DFT results

| Compound | Symmetry | Method | Largest spin moment within a sphere [μB] |
|---|---|---|---|
| Mg$_{14}$CrSn | Amm2 | r2SCAN meta-GGA | 4.08 |
| FeSn$_2$O$_2$Cl$_2$ | C2/m | r2SCAN+U+rVV10 | 3.37 |